Computed values

Sn5Si7 (Cm), at 1.5 GPa by r²SCAN → lowest zone-centre optic mode frequency (negative when imaginary) -25.51 cm^-1
elpasolite AlKCs₂F₆ by r²SCAN → electron effective mass m* 0.46 m₀